DFT results

With r²SCAN, we obtain for Ba2Ag4GaSn3 [No. 115] a modulus of elasticity in shear of 20.9 GPa, an elastic modulus (E) of 55.5 GPa, a Poisson's ratio σ of 0.33, a density ρ of 7.21 g/cm3, an incompressibility K of 54.3 GPa and a universal elastic anisotropy index of 0.31.
Calculations on CrPd6Te [No. 123] with r²SCAN (remark: metallic, and in good metals electrons carry most of the heat) yield a Pugh's ductility index (B/G) of 3.64, a longitudinal acoustic velocity of 4.44 km s⁻¹, a transverse sound velocity of 1.99 km s⁻¹, an average acoustic velocity of 2.25 km s⁻¹, a Debye temperature of 267 K and a minimal lattice thermal conductivity (k_min) of 0.75 W m-1 K-1.
Calculations on Sr2AuSi3 [P6/mmm] with r²SCAN yield a calculated E_gap of 0.00 eV.
Calculations on CsGeH3 [No. 62] with r²SCAN yield a 5p orbital population per Cs atom (occupied states) of 6.0, a mean energy of the filled cesium 5p states measured from the valence band edge of -8.22 eV, a 4s orbital population per Ge atom (occupied states) of 1.5, a mean energy of the filled germanium 4s states measured from the valence band edge of -6.85 eV, a 4p orbital population per Ge atom (occupied states) of 2.8 and a mean energy of the filled germanium 4p states measured from the valence band edge of -2.02 eV.